DFT results

According to r2SCAN+rVV10, SrCs₆Cl₈ (#148) has a conduction-band density-of-states effective mass of 0.49 m₀, a N_C (300 K) of 8.5e+18 cm⁻³, an energy separation to the next conduction band of 0.86 eV, a hole effective mass of 13 m₀, a hole DOS mass m_dh of 14 m₀ and a VB effective density of states at 300 K of 1.3e+21 cm⁻³.
At the r²SCAN level, K₂IrNH₃Cl₅ (#62) shows a conduction-band density-of-states effective mass of 1.0 m₀, a N_C (300 K) of 2.7e+19 cm⁻³, an energy separation to the next conduction band of 0.00 eV, a hole effective mass of 3.6 m₀, a hole DOS mass m_dh of 7.6 m₀ and a VB effective density of states at 300 K of 5.3e+20 cm⁻³.
According to r2SCAN+rVV10, Sr2Sb2Se5 (Ima2) has a conduction-band density-of-states effective mass of 0.33 m₀, a N_C (300 K) of 4.7e+18 cm⁻³, an energy separation to the next conduction band of 0.32 eV, a hole effective mass of 0.13 m₀, a hole DOS mass m_dh of 0.13 m₀ and a VB effective density of states at 300 K of 1.1e+18 cm⁻³.
At the r²SCAN level, BaEu₂P₂O₈ (#166) shows a conduction-band density-of-states effective mass of 2.2 m₀, a N_C (300 K) of 8.3e+19 cm⁻³, an energy offset of the next same-spin conduction band of 0.00 eV, an E_CBM(opposite spin) − E_CBM of 0.81 eV, a hole DOS mass m_dh of 30 m₀ and a VB effective density of states at 300 K of 4.2e+21 cm⁻³.
At the r2SCAN+rVV10 level, C₆H₇IO₃ (#4) shows a conduction-band density-of-states effective mass of 4.3 m₀, a N_C (300 K) of 2.3e+20 cm⁻³, an energy separation to the next conduction band of 0.00 eV, a hole effective mass of 2.6 m₀, a hole DOS mass m_dh of 3.3 m₀ and a VB effective density of states at 300 K of 1.5e+20 cm⁻³.
At the r2SCAN+U+rVV10 level, Cs2KFeCl6 (Fm-3m) shows a conduction-band density-of-states effective mass of 23 m₀, a N_C (300 K) of 2.8e+21 cm⁻³, an energy offset of the next same-spin conduction band of 0.00 eV, a hole effective mass of 4.6 m₀, a hole DOS mass m_dh of 12 m₀ and a VB effective density of states at 300 K of 1e+21 cm⁻³.
At the r²SCAN level, LaPuCd2As2O2 (P4mm) shows a conduction-band density-of-states effective mass of 28 m₀, a N_C (300 K) of 3.7e+21 cm⁻³, an energy offset of the next same-spin conduction band of 0.00 eV, a hole effective mass of 0.97 m₀, a hole DOS mass m_dh of 1.4 m₀ and a VB effective density of states at 300 K of 4e+19 cm⁻³.
At the r²SCAN level, Zn2GeSe4 (I-42m) shows a conduction-band density-of-states effective mass of 0.32 m₀, a N_C (300 K) of 4.5e+18 cm⁻³, an energy separation to the next conduction band of 0.98 eV, a hole effective mass of 0.90 m₀, a hole DOS mass m_dh of 2.4 m₀ and a VB effective density of states at 300 K of 9.1e+19 cm⁻³.
According to r²SCAN, NaCuF3 (P21/c) has a conduction-band density-of-states effective mass of 6.5 m₀, a N_C (300 K) of 4.1e+20 cm⁻³, an energy offset of the next same-spin conduction band of 0.01 eV, a hole effective mass of 2.3 m₀, a hole DOS mass m_dh of 3.9 m₀ and a VB effective density of states at 300 K of 2e+20 cm⁻³.
At the r²SCAN level, VInCuO₅ (#14) shows a conduction-band density-of-states effective mass of 18 m₀, a N_C (300 K) of 1.9e+21 cm⁻³, an energy offset of the next same-spin conduction band of 0.00 eV, a hole effective mass of 12 m₀, a hole DOS mass m_dh of 7.4 m₀ and a VB effective density of states at 300 K of 5.1e+20 cm⁻³.
At the r²SCAN level, Hf2ON2 (P1) shows a conduction-band density-of-states effective mass of 0.65 m₀, a N_C (300 K) of 1.3e+19 cm⁻³, an energy separation to the next conduction band of 0.64 eV, a hole effective mass of 1.9 m₀, a hole DOS mass m_dh of 3.3 m₀ and a VB effective density of states at 300 K of 1.5e+20 cm⁻³.
At the r2SCAN+rVV10 level, In₂Sr₅As₆ (#55) shows a conduction-band density-of-states effective mass of 0.57 m₀, a N_C (300 K) of 1.1e+19 cm⁻³, an energy separation to the next conduction band of 0.00 eV, a hole effective mass of 0.52 m₀, a hole DOS mass m_dh of 1.7 m₀ and a VB effective density of states at 300 K of 5.6e+19 cm⁻³.
According to r2SCAN+rVV10, Al₂Ba₅Se₈ (#64) has a conduction-band density-of-states effective mass of 1.0 m₀, a N_C (300 K) of 2.6e+19 cm⁻³, an energy separation to the next conduction band of 0.23 eV, a hole effective mass of 1.8 m₀, a hole DOS mass m_dh of 2.8 m₀ and a VB effective density of states at 300 K of 1.2e+20 cm⁻³.
At the r2SCAN+rVV10 level, RbMg4AsP2 (P4/mmm) shows a conduction-band density-of-states effective mass of 0.39 m₀, a N_C (300 K) of 6e+18 cm⁻³, an energy separation to the next conduction band of 1.26 eV, a hole effective mass of 1.0 m₀, a hole DOS mass m_dh of 2.7 m₀ and a VB effective density of states at 300 K of 1.1e+20 cm⁻³.
According to r²SCAN, TbP₅O₁₄ (#14) has a conduction-band density-of-states effective mass of 0.54 m₀, a N_C (300 K) of 1e+19 cm⁻³, an energy separation to the next conduction band of 0.57 eV, a hole effective mass of 27 m₀, a hole DOS mass m_dh of 14 m₀ and a VB effective density of states at 300 K of 1.3e+21 cm⁻³.
At the r2SCAN+rVV10 level, Li₂SiTe₃ (#36) shows a conduction-band density-of-states effective mass of 1.4 m₀, a N_C (300 K) of 4.1e+19 cm⁻³, an energy separation to the next conduction band of 0.18 eV, a hole effective mass of 0.57 m₀, a hole DOS mass m_dh of 0.97 m₀ and a VB effective density of states at 300 K of 2.4e+19 cm⁻³.
According to r2SCAN+rVV10, Ag₂BaGeTeS₃ (#1) has a conduction-band density-of-states effective mass of 0.53 m₀, a N_C (300 K) of 9.6e+18 cm⁻³, an energy separation to the next conduction band of 1.73 eV, a hole effective mass of 0.47 m₀, a hole DOS mass m_dh of 0.51 m₀ and a VB effective density of states at 300 K of 9.2e+18 cm⁻³.
According to r2SCAN+U, WURbO₆ (#74) has a conduction-band density-of-states effective mass of 1.9 m₀, a N_C (300 K) of 6.5e+19 cm⁻³, an energy offset of the next same-spin conduction band of 0.00 eV, a hole DOS mass m_dh of 38 m₀, a VB effective density of states at 300 K of 5.9e+21 cm⁻³ and an energy separation to the next valence band of the same spin of 0.00 eV.
At the r²SCAN level, Ba₂OF₂ (#72) shows a conduction-band density-of-states effective mass of 0.58 m₀, a N_C (300 K) of 1.1e+19 cm⁻³, an energy separation to the next conduction band of 1.12 eV, a hole effective mass of 6.4 m₀, a hole DOS mass m_dh of 6.6 m₀ and a VB effective density of states at 300 K of 4.3e+20 cm⁻³.
At the r²SCAN level, Zr₂ON₂ (#1) shows a conduction-band density-of-states effective mass of 0.72 m₀, a N_C (300 K) of 1.5e+19 cm⁻³, an energy separation to the next conduction band of 0.63 eV, a hole effective mass of 1.7 m₀, a hole DOS mass m_dh of 2.0 m₀ and a VB effective density of states at 300 K of 7.3e+19 cm⁻³.
According to r2SCAN+U+rVV10, MgCoCl4·8H2O (P-1) has a conduction-band density-of-states effective mass of 24 m₀, a N_C (300 K) of 3e+21 cm⁻³, an energy offset of the next same-spin conduction band of 0.78 eV, a hole effective mass of 28 m₀, a hole DOS mass m_dh of 14 m₀ and a VB effective density of states at 300 K of 1.3e+21 cm⁻³.
At the r2SCAN+U level, Mo₂ZnO₄ (#2) shows a conduction-band density-of-states effective mass of 9.7 m₀, a N_C (300 K) of 7.5e+20 cm⁻³, an energy offset of the next same-spin conduction band of 0.04 eV, a hole effective mass of 1.0 m₀, a hole DOS mass m_dh of 2.3 m₀ and a VB effective density of states at 300 K of 8.6e+19 cm⁻³.
At the r²SCAN level, CuMgNa₂H₅ (#36) shows a conduction-band density-of-states effective mass of 4.2 m₀, a N_C (300 K) of 2.2e+20 cm⁻³, an energy separation to the next conduction band of 0.00 eV, a hole effective mass of 1.4 m₀, a hole DOS mass m_dh of 3.1 m₀ and a VB effective density of states at 300 K of 1.4e+20 cm⁻³.
According to r2SCAN+rVV10, BeRbI₃ (#12) has a conduction-band density-of-states effective mass of 0.79 m₀, a N_C (300 K) of 1.8e+19 cm⁻³, an energy separation to the next conduction band of 0.06 eV, a hole effective mass of 1.6 m₀, a hole DOS mass m_dh of 3.3 m₀ and a VB effective density of states at 300 K of 1.5e+20 cm⁻³.